Task: estimate the r2SCAN with HSE06 band edges result for the La_Ba defect in hexagonal perovskite BaNiO₃ (remark: further charges may be stable).
Answer: N<sub>unpaired</sub> (q = +1) 0.00 and N<sub>unpaired</sub> (q = 0) 1

Q: What does r2SCAN with HSE06 band edges give for the point defect Mo<sub>Sr</sub> in scheelite-type SrMoO<sub>4</sub>?
A: The N<sub>unpaired</sub> (q = +4) is 0.00, the N<sub>unpaired</sub> (q = +3) is 1, the N<sub>unpaired</sub> (q = +2) is 2, the N<sub>unpaired</sub> (q = +1) is 3, the N<sub>unpaired</sub> (q = 0) is 0.00 and the N<sub>unpaired</sub> (q = -1) is 1.

Q: What does r2SCAN with HSE06 band edges give for interstitial Po in LaHPo (P-6m2) (remark: further charges may be stable)?
A: The N<sub>unpaired</sub> (q = +4) is 0.00, the N<sub>unpaired</sub> (q = +2) is 0.00, the N<sub>unpaired</sub> (q = +1) is 1, the N<sub>unpaired</sub> (q = 0) is 0.00, the N<sub>unpaired</sub> (q = -1) is 1 and the N<sub>unpaired</sub> (q = -2) is 0.00.

Task: estimate the r2SCAN with HSE06 band edges result for the point defect Fe<sub>As</sub> in cristobalite-type BAsO<sub>4</sub> (remark: further charges may be stable).
Answer: N<sub>unpaired</sub> (q = +2) 1, N<sub>unpaired</sub> (q = +1) 2, N<sub>unpaired</sub> (q = -1) 4, N<sub>unpaired</sub> (q = -2) 5 and N<sub>unpaired</sub> (q = -4) 5

Q: What does r2SCAN with HSE06 band edges give for the point defect Al<sub>Ti</sub> in hexagonal Mg<sub>2</sub>Ti<sub>3</sub>O<sub>8</sub> (P6<sub>3</sub>mc) (remark: further charges may be stable)?
A: The N<sub>unpaired</sub> (q = 0) is 1 and the N<sub>unpaired</sub> (q = -1) is 0.00.

Q: What does r2SCAN+rVV10 with HSE06 band edges give for the point defect P<sub>Se</sub> in orthorhombic GeAsSe (Pnna)?
A: The N<sub>unpaired</sub> (q = +1) is 0.00, the N<sub>unpaired</sub> (q = 0) is 1 and the N<sub>unpaired</sub> (q = -1) is 0.00.

Task: estimate the r2SCAN with HSE06 band edges result for the point defect N<sub>Se</sub> in tetragonal ZnGa<sub>2</sub>Se<sub>4</sub> (P-42m) (remark: further charges may be stable).
Answer: N<sub>unpaired</sub> (q = 0) 1 and N<sub>unpaired</sub> (q = -1) 0.00

Q: What does r2SCAN with HSE06 band edges give for the point defect Ca<sub>Pt</sub> in monoclinic Ca<sub>2</sub>PtSnO<sub>6</sub> (P2<sub>1</sub>/c) (remark: further charges may be stable)?
A: The N<sub>unpaired</sub> (q = -1) is 1 and the N<sub>unpaired</sub> (q = -2) is 0.00.

Task: estimate the r2SCAN+rVV10 with HSE06 band edges result for the point defect H<sub>i</sub> in trigonal RbMgAsI<sub>6</sub> (P312).
Answer: N<sub>unpaired</sub> (q = +1) 0.00, N<sub>unpaired</sub> (q = 0) 1 and N<sub>unpaired</sub> (q = -1) 0.00

Q: What does r2SCAN with HSE06 band edges give for Li on Mg's site in Mg2GeSe4 (Pnma) (site 4c at 0.23 0.25 0.5)?
A: The N<sub>unpaired</sub> (q = +1) is 0.00, the N<sub>unpaired</sub> (q = 0) is 1 and the N<sub>unpaired</sub> (q = -1) is 0.00.

Task: estimate the r2SCAN+rVV10 with HSE06 band edges result for the point defect V<sub>Sn</sub> in orthorhombic Ag<sub>2</sub>CdSnSe<sub>2</sub>S<sub>2</sub> (Fmm2).
Answer: N<sub>unpaired</sub> (q = +2) 0.00, N<sub>unpaired</sub> (q = +1) 1 and N<sub>unpaired</sub> (q = 0) 0.00

Q: What does r2SCAN+rVV10 with HSE06 band edges give for the point defect V<sub>Te</sub> in cubic NaPrTe<sub>2</sub> (Fd-3m) (remark: further charges may be stable)?
A: The N<sub>unpaired</sub> (q = +2) is 0.00 and the N<sub>unpaired</sub> (q = +1) is 1.

Task: estimate the r2SCAN+rVV10 with HSE06 band edges result for the point defect V<sub>Li</sub> in tetragonal CsLiHgTe<sub>2</sub> (I-4m2) (remark: further charges may be stable).
Answer: N<sub>unpaired</sub> (q = 0) 1 and N<sub>unpaired</sub> (q = -1) 0.00

Task: estimate the r2SCAN+rVV10 with HSE06 band edges result for the point defect Sb<sub>Te</sub> in hexagonal CdTe (remark: further charges may be stable).
Answer: N<sub>unpaired</sub> (q = 0) 1 and N<sub>unpaired</sub> (q = -1) 0.00

Task: estimate the r2SCAN with HSE06 band edges result for the point defect N<sub>O</sub> in triclinic Li<sub>2</sub>W<sub>2</sub>O<sub>7</sub> (P-1) (2i position, fractional coordinates 0.05, 0.11, 0.63).
Answer: N<sub>unpaired</sub> (q = +3) 0.00, N<sub>unpaired</sub> (q = +2) 1, N<sub>unpaired</sub> (q = +1) 0.00, N<sub>unpaired</sub> (q = 0) 1 and N<sub>unpaired</sub> (q = -1) 0.00

Q: What does r2SCAN with HSE06 band edges give for the point defect N<sub>S</sub> in monoclinic Cu<sub>2</sub>CdGeTeS<sub>3</sub> (Cm) (Wyckoff position 2a (0.88, 0, 0.73))?
A: The N<sub>unpaired</sub> (q = 0) is 1 and the N<sub>unpaired</sub> (q = -1) is 0.00.

Task: estimate the r2SCAN with HSE06 band edges result for Sb on Ge's site in BaGa2Ge2O8 (P21/c) (site 4e at 0.44 0.7 0.07).
Answer: N<sub>unpaired</sub> (q = +1) 0.00, N<sub>unpaired</sub> (q = 0) 1 and N<sub>unpaired</sub> (q = -1) 0.00

Task: estimate the r2SCAN with HSE06 band edges result for Eu on Ca's site in Ca2MgO3 (P-3m1).
Answer: N<sub>unpaired</sub> (q = +2) 5, N<sub>unpaired</sub> (q = +1) 6 and N<sub>unpaired</sub> (q = 0) 7

Task: estimate the r2SCAN with HSE06 band edges result for S on F's site in α-AlF3 (R-3c) (remark: further charges may be stable).
Answer: N<sub>unpaired</sub> (q = +3) 0.00, N<sub>unpaired</sub> (q = +2) 1, N<sub>unpaired</sub> (q = +1) 0.00, N<sub>unpaired</sub> (q = 0) 1 and N<sub>unpaired</sub> (q = -1) 0.00

Task: estimate the r2SCAN with HSE06 band edges result for the point defect V<sub>Zn</sub> in monoclinic MgZn<sub>2</sub>Se<sub>3</sub> (Cc) (Wyckoff position 4a (0.0, 0.25, 0.5)).
Answer: N<sub>unpaired</sub> (q = +2) 0.00, N<sub>unpaired</sub> (q = -1) 1 and N<sub>unpaired</sub> (q = -2) 0.00

Q: What does r2SCAN with HSE06 band edges give for the point defect Co<sub>Cu</sub> in beta-BaCu<sub>4</sub>S<sub>3</sub> (Wyckoff position 8f (0, 0.5, 0.13)) (remark: The perfect crystal gains by a distortion that a defect or a carrier set off in another calculation, so it is probably unstable at 0 K, and these numbers are for the undistorted form)?
A: The N<sub>unpaired</sub> (q = +1) is 3 and the N<sub>unpaired</sub> (q = 0) is 2.

Q: What does r2SCAN with HSE06 band edges give for the point defect V<sub>Se</sub> in orthorhombic Mg<sub>2</sub>OSe (Pmmn)?
A: The N<sub>unpaired</sub> (q = +2) is 0.00, the N<sub>unpaired</sub> (q = +1) is 1, the N<sub>unpaired</sub> (q = 0) is 0.00 and the N<sub>unpaired</sub> (q = -1) is 1.

Q: What does r2SCAN with HSE06 band edges give for the point defect V<sub>O</sub> in monoclinic SrCa<sub>5</sub>O<sub>6</sub> (C2/m) (on the 8j site with fractional coordinates 0.24, 0.33, 0.75) (remark: further charges may be stable)?
A: The N<sub>unpaired</sub> (q = +2) is 0.00, the N<sub>unpaired</sub> (q = +1) is 1 and the N<sub>unpaired</sub> (q = 0) is 0.00.

Task: estimate the r2SCAN with HSE06 band edges result for the point defect O<sub>i</sub> in monoclinic Ca<sub>2</sub>Zr<sub>3</sub>O<sub>8</sub> (C2/m).
Answer: N<sub>unpaired</sub> (q = +2) 0.00, N<sub>unpaired</sub> (q = +1) 1, N<sub>unpaired</sub> (q = 0) 0.00, N<sub>unpaired</sub> (q = -1) 1 and N<sub>unpaired</sub> (q = -2) 0.00

Task: estimate the r2SCAN+rVV10 with HSE06 band edges result for the point defect In<sub>Sn</sub> in ilmenite-type TiSnO<sub>3</sub> (R-3) (remark: further charges may be stable).
Answer: N<sub>unpaired</sub> (q = 0) 1 and N<sub>unpaired</sub> (q = -1) 0.00

Q: What does r2SCAN with HSE06 band edges give for C on O's site in Nb2O2(SO4)3 (Pna21) (site 4a at 0.21 0.47 0.04)?
A: The N<sub>unpaired</sub> (q = +2) is 0.00, the N<sub>unpaired</sub> (q = +1) is 1, the N<sub>unpaired</sub> (q = 0) is 0.00, the N<sub>unpaired</sub> (q = -1) is 1 and the N<sub>unpaired</sub> (q = -2) is 0.00.

Task: estimate the r2SCAN+rVV10 with HSE06 band edges result for the point defect Te<sub>I</sub> in monoclinic HfI<sub>4</sub> (C2/c) (Wyckoff position 8f (0.17, 0.12, 0.37)).
Answer: N<sub>unpaired</sub> (q = +1) 0.00, N<sub>unpaired</sub> (q = 0) 1 and N<sub>unpaired</sub> (q = -1) 0.00

Task: estimate the r2SCAN with HSE06 band edges result for the point defect V<sub>N</sub> in gamma-Ge<sub>3</sub>N<sub>4</sub>.
Answer: N<sub>unpaired</sub> (q = +3) 0.00, N<sub>unpaired</sub> (q = +2) 1, N<sub>unpaired</sub> (q = +1) 0.00, N<sub>unpaired</sub> (q = 0) 1 and N<sub>unpaired</sub> (q = -1) 0.00

Q: What does r2SCAN with HSE06 band edges give for the point defect Y<sub>Ca</sub> in zircon-type CaCrO<sub>4</sub> (remark: further charges may be stable; Its formation energy is below zero at every Fermi level, so either the crystal takes up this defect in bulk, or a competing phase that would limit it isn't listed)?
A: The N<sub>unpaired</sub> (q = +1) is 0.00 and the N<sub>unpaired</sub> (q = 0) is 1.

Q: What does r2SCAN with HSE06 band edges give for the point defect Eu<sub>Li</sub> in trigonal Li<sub>2</sub>HfF<sub>6</sub> (P-31m)?
A: The N<sub>unpaired</sub> (q = +2) is 6, the N<sub>unpaired</sub> (q = +1) is 7, the N<sub>unpaired</sub> (q = 0) is 8, the N<sub>unpaired</sub> (q = -1) is 7 and the N<sub>unpaired</sub> (q = -2) is 8.

Task: estimate the r2SCAN with HSE06 band edges result for the point defect N<sub>O</sub> in orthorhombic PbB<sub>4</sub>O<sub>7</sub> (Pmn2<sub>1</sub>) (site multiplicity 4, Wyckoff letter b, coordinates 0.22, 0.87, 0.32).
Answer: N<sub>unpaired</sub> (q = +2) 1, N<sub>unpaired</sub> (q = +1) 0.00, N<sub>unpaired</sub> (q = 0) 1 and N<sub>unpaired</sub> (q = -1) 0.00

Q: What does r2SCAN with HSE06 band edges give for the point defect N<sub>O</sub> in trigonal La<sub>2</sub>O<sub>2</sub>Se (P-3m1)?
A: The N<sub>unpaired</sub> (q = +2) is 1, the N<sub>unpaired</sub> (q = +1) is 0.00, the N<sub>unpaired</sub> (q = 0) is 1 and the N<sub>unpaired</sub> (q = -1) is 0.00.